| Compound | Symmetry | Method | Result |
|---|---|---|---|
| orthorhombic Zr6Co5Ni intermetallic | Immm | DFT-r2SCAN | number of 4d electrons per zirconium atom in filled states 3.2; barycentre of the filled part of the Zr 4d band referenced to the Fermi energy -2.35 eV; number of 3d electrons per cobalt atom in filled states 7.7; barycentre of the filled part of the Co 3d band referenced to the Fermi energy -2.42 eV; number of 3d electrons per nickel atom in filled states 8.8; barycentre of the filled part of the Ni 3d band referenced to the Fermi energy -2.32 eV |
| Ba2SnTeSe5 | Cmc21 | r2SCAN+rVV10 | number of 5p electrons per barium atom in filled states 6.0; barycentre of the filled part of the Ba 5p band referenced to the Fermi energy -13.33 eV; number of 5s electrons per tin atom in filled states 1.4; barycentre of the filled part of the Sn 5s band referenced to the Fermi energy -7.61 eV; number of 5p electrons per tin atom in filled states 2.1; number of 5s electrons per tellurium atom in filled states 1.9 |
| monoclinic InGa4Sn2 intermetallic | C2/c | DFT-r2SCAN | number of 4p electrons per gallium atom in filled states 2.0; barycentre of the filled part of the Ga 4p band referenced to the Fermi energy -3.32 eV; number of 5s electrons per tin atom in filled states 1.3; barycentre of the filled part of the Sn 5s band referenced to the Fermi energy -7.03 eV; number of 5p electrons per tin atom in filled states 2.4; barycentre of the filled part of the Sn 5p band referenced to the Fermi energy -3.08 eV |
| monoclinic SrAu2Al3 intermetallic | C2/m | DFT-r2SCAN | number of 5d electrons per gold atom in filled states 9.6; barycentre of the filled part of the Au 5d band referenced to the Fermi energy -5.69 eV; number of 3p electrons per aluminum atom in filled states 2.4; barycentre of the filled part of the Al 3p band referenced to the Fermi energy -3.46 eV |
| tetragonal MgMn4Sn6 intermetallic | I-42m | DFT-r2SCAN | number of 3d electrons per manganese atom in filled states 5.8; barycentre of the filled part of the Mn 3d band referenced to the Fermi energy -2.57 eV; number of 5s electrons per tin atom in filled states 1.6; barycentre of the filled part of the Sn 5s band referenced to the Fermi energy -7.44 eV; number of 5p electrons per tin atom in filled states 2.8; barycentre of the filled part of the Sn 5p band referenced to the Fermi energy -3.21 eV |
| FrCuVF6 | Imma | r2SCAN+U | number of 3d electrons per copper atom in filled states 9.1; barycentre of the filled part of the Cu 3d band referenced to the valence band edge Ev -2.74 eV; number of 3d electrons per vanadium atom in filled states 2.9; barycentre of the filled part of the V 3d band referenced to the valence band edge Ev -2.56 eV; number of 2p electrons per fluorine atom in filled states 5.7; barycentre of the filled part of the F 2p band referenced to the valence band edge Ev -5.08 eV |
| orthorhombic PaNbO5 (protactinium niobium oxide) | P222_1 | DFT-r2SCAN | number of 2p electrons per oxygen atom in filled states 4.7; barycentre of the filled part of the O 2p band referenced to the valence band edge Ev -2.24 eV |
| RaFeIO6 | P312 | DFT-r2SCAN | number of 3d electrons per iron atom in filled states 5.7; barycentre of the filled part of the Fe 3d band referenced to the valence band edge Ev -4.10 eV; number of 5p electrons per iodine atom in filled states 1.4; barycentre of the filled part of the I 5p band referenced to the valence band edge Ev -6.65 eV; number of 2p electrons per oxygen atom in filled states 5.1; barycentre of the filled part of the O 2p band referenced to the valence band edge Ev -3.05 eV |